DFT results

formula	method	remark	log10 of the doping limit per cm³
CuGaO2, doped with 10^18 cm⁻³ Mg, grown at 910 °C with anion share 0.7 and copper share 1 and 10^0 bar of hydrogen, annealed at 600 °C	r²SCAN	hydrogen from H2 or its compound with the anion, whichever gives it the lower chemical potential; in holes, at the solubility limit	21.45